First-principles data

Calculations on 1T-SnSe2 (P-3m1) with r²SCAN+D3(BJ) yield a volume of the conventional unit cell (Z = 1) of 78.90 Å³. Calculations on Ta2V3Fe (P63/mmc) with r2SCAN yield a unit cell volume of 173.4 Å³ and a number of formula units Z of 2. Calculations on Rb8Li8Mg7VO16 (P1) with r2SCAN yield a conventional cell volume (40 atoms) of 576.8 Å³ and a volume per atom of 14.42 Å³. With r²SCAN+D3, we obtain for CsBa2AsH2 (P-3m1) a unit cell volume of 191.8 Å³, a number of atoms in the cell of 6 and a volume per atom of 31.97 Å³.